Simulation summary

OFR2 predicts that AlAs2Ga2N (space group P-3m1) has a D(E) averaged from about 0.2 eV below to about 0.2 eV above EF of 0.329 states/eV per atom.

mBEEF predicts that Co4Ir2MoW (space group Amm2) has a D(E) averaged from about 0.2 eV below to about 0.2 eV above EF of 0.496 states/eV per atom, a spin polarisation in the vicinity of the Fermi level of 9.97 % and a largest on-site spin moment of 1.281 Bohr magnetons.